crystal & symmetry & system & functional & result \\
\hline
Cu2InGaO4 & P-6m2 & - & PBEsol+D3(BJ) & theoretical bandgap 0.46 eV \\
barium thiosilicate & Ama2, #40 & - & DSH & theoretical min. direct gap 5.084 eV \\
Sc2PN & P4/mmm, #123 & at p = 1.5 GPa & DFT (r2SCAN) & D(E) averaged from about 0.2 eV below to about 0.2 eV above E_F 0.060 states/eV per atom \\
InAlNbSe5 & Pc, #7 & - & r2SCAN+rVV10 & theoretical bandgap 0.33 eV \\
YRh2Sn & I4/mmm, #139 & In at the Sn position, 1/8 substitution & r2SCAN+SOC & substitution energy -0.02 eV \\
Cu3MgTe4 & P-43m, #215 & - & DFT (r2SCAN) & color coordinate L* 57; CIELAB red-green coordinate a* 41; colour coordinate b* 38; chroma in the CIE L*a*b* colour space 56 \\
Ba5Y8Zn4O21 & I4/m, #87 & - & DFT (r2SCAN) & in-plane (ab) hole effective mass 6.2 mₑ; m_h* along c 0.65 mₑ \\
ordered Hf0.5Zr0.5CuGa & P-6m2, #187 & - & DFT (r2SCAN) & Cu–Ga nearest-neighbor distance 2.43 Å; Hf–Cu nearest-neighbor distance 2.74 Å; Zr–Ga nearest-neighbor distance 2.83 Å \\